Calculated properties

La2NpN4 (space group Pbam)
functional: r2SCAN meta-GGA
field gradient Vzz (La): -11.5 ×10²¹ V/m²
field gradient's asymmetry (La): 0.47
quadrupole coupling size (La): 57.4 MHz
highest NQR line (La): 12.0 MHz

Ca2FePt2 (space group Immm)
functional: r2SCAN meta-GGA
field gradient Vzz (Ca): -3.14 ×10²¹ V/m²
field gradient's asymmetry (Ca): 0.80
quadrupole coupling size (Ca): 3.09 MHz
highest NQR line (Ca): 0.618 MHz
field gradient Vzz (Fe): -4.68 ×10²¹ V/m²

Sc5Ni4Ge4Si2 (space group Immm)
functional: r2SCAN meta-GGA
field gradient Vzz (Ni): 3.53 ×10²¹ V/m²
field gradient's asymmetry (Ni): 0.48
quadrupole coupling size (Ni): 13.8 MHz
highest NQR line (Ni): 7.18 MHz
field gradient Vzz (Ge): 7.81 ×10²¹ V/m²
field gradient's asymmetry (Ge): 0.56

ScFe2Ge2 (space group I4/mmm)
functional: r2SCAN meta-GGA
field gradient Vzz (Ge): 4.18 ×10²¹ V/m²
field gradient's asymmetry (Ge): 0.00
quadrupole coupling size (Ge): 19.8 MHz
highest NQR line (Ge): 3.30 MHz

Cu2HgSiSe3S (space group Cm)
functional: r2SCAN meta-GGA
field gradient Vzz (Cu): -1.54 ×10²¹ V/m²
field gradient's asymmetry (Cu): 0.37
quadrupole coupling size (Cu): 8.20 MHz
highest NQR line (Cu): 4.19 MHz
field gradient Vzz (Si): -0.59 ×10²¹ V/m²
field gradient's asymmetry (Si): 0.78

Y4MgRu2Cu (space group R-3m)
functional: r2SCAN meta-GGA
field gradient Vzz (Mg): -0.30 ×10²¹ V/m²
field gradient's asymmetry (Mg): 0.00
quadrupole coupling size (Mg): 1.44 MHz
highest NQR line (Mg): 0.431 MHz
field gradient Vzz (Ru): -0.64 ×10²¹ V/m²
field gradient's asymmetry (Ru): 0.00

La6Sb3As2P (space group C2/m)
functional: r²SCAN+rVV10
field gradient Vzz (As): -0.54 ×10²¹ V/m²
field gradient's asymmetry (As): 0.44
quadrupole coupling size (As): 4.03 MHz
highest NQR line (As): 2.08 MHz
field gradient Vzz (P): -0.26 ×10²¹ V/m²
field gradient's asymmetry (P): 0.80

La3FeInS7 (space group P63)
functional: r2SCAN meta-GGA
field gradient Vzz (La): -10.7 ×10²¹ V/m²
field gradient's asymmetry (La): 0.84
quadrupole coupling size (La): 53.3 MHz
highest NQR line (La): 10.6 MHz
field gradient Vzz (Fe): 15.6 ×10²¹ V/m²
field gradient's asymmetry (Fe): 0.10

NiIr3Sb8 (space group P2/m)
functional: r2SCAN meta-GGA
field gradient Vzz (Ni): -2.55 ×10²¹ V/m²
field gradient's asymmetry (Ni): 0.36
quadrupole coupling size (Ni): 9.98 MHz
highest NQR line (Ni): 5.10 MHz

KAgZnCl4 (space group P21/m)
functional: r²SCAN+rVV10
field gradient Vzz (Zn): 1.91 ×10²¹ V/m²
field gradient's asymmetry (Zn): 0.53
quadrupole coupling size (Zn): 5.62 MHz
highest NQR line (Zn): 1.61 MHz

RhPt9Zn2 (space group P4/mmm)
functional: r2SCAN meta-GGA
field gradient Vzz (Rh): 2.34 ×10²¹ V/m²
field gradient's asymmetry (Rh): 0.00
field gradient Vzz (Zn): -0.19 ×10²¹ V/m²
field gradient's asymmetry (Zn): 0.00
quadrupole coupling size (Zn): 0.565 MHz
highest NQR line (Zn): 0.170 MHz

Mg5InSn4 (space group P4/mmm)
functional: r2SCAN meta-GGA
field gradient Vzz (In): 1.33 ×10²¹ V/m²
field gradient's asymmetry (In): 0.00
quadrupole coupling size (In): 24.9 MHz
highest NQR line (In): 4.14 MHz